DFT results

1. Zr3CrCo8 in R3m: DFT-r2SCAN smallest cobalt–cobalt separation d_min 2.42 Å, minimum zirconium–cobalt bond distance d_min 2.75 Å, minimum chromium–cobalt bond distance d_min 2.80 Å
2. LiInP2O7 in P21, electrons: HSE06 with spin–orbit coupling maximum S²σ/τ at room temperature 3.0 ×10¹⁰ W/(m K² s), maximum S²σ/τ at 600 K 8.4 ×10¹⁰ W/(m K² s), maximum S²σ/τ at 900 K 15 ×10¹⁰ W/(m K² s)
3. Cd3Zn3SeTe5 in P2/m, at 4.5 GPa: DFT-HSE06 electronic density of states near the Fermi level (within about 0.4 eV) 0.237 states/eV per atom
4. ScZr3Ni2 in Pmc21: DFT-r2SCAN (ρλ)_max (worst transport axis) 30.8 ×10⁻¹⁶ Ω m²
5. (001)-oriented manganese metasilicate surface in Pbcn, outermost layer O, subsurface SiO: r²SCAN+U surface energy 0.85 J m⁻²
6. SrLaTiO4 in I4mm, double counting: following, bands: r2scan, kelvin: 600: r²SCAN+DMFT at 600 K (remark: with mostly assumed scattering) paramagnetic DMFT electronic thermal conductivity at 600 K 6.9 W/(m·K)
7. C28H38Cl2Cu2N2P2PtS2 in P-1: r²SCAN+rVV10 mean net atomic charge of S from Bader analysis 0.10 e, mean net atomic charge of Cl from Bader analysis -0.66 e
8. Mg2NiAg3 in R-3m, on the lattice of Mg2NiCu3: DFT-r2SCAN minimum optical phonon frequency ω_min at the Γ point (imaginary modes negative) -102.8 cm-1
9. Y3Pd7Au2 in R-3m: DFT-r2SCAN mean net atomic charge of Y from Bader analysis 1.77 e, mean net atomic charge of Pd from Bader analysis -0.59 e, mean net atomic charge of Au from Bader analysis -0.59 e
10. Cs3K2CuSb2 in R-3m: r²SCAN+rVV10 Cu NQCC (absolute value) 48.6 MHz, highest Cu NQR frequency 24.3 MHz, zz component of the Sb electric-field-gradient tensor in its principal axis system 1.63 ×10²¹ V/m², Sb quadrupolar asymmetry parameter ηQ 0.00, Sb NQCC (absolute value) 21.5 MHz, highest Sb NQR frequency 6.44 MHz
11. CaNiSiGe2 in I4mm: DFT-PBEsol minimum optical phonon frequency ω_min at the Γ point (imaginary modes negative) 129.0 cm-1, 300 K lattice-scattering resistivity in the basal plane 15.21 μΩ cm, 300 K lattice-scattering resistivity along c 21.92 μΩ cm, λep 0.411, 300 K electron mean free path 9.189 nm
12. Mn2HfAl in Fm-3m: DFT-r2SCAN net magnetization 1.01 T, spin polarization at the Fermi level -39 %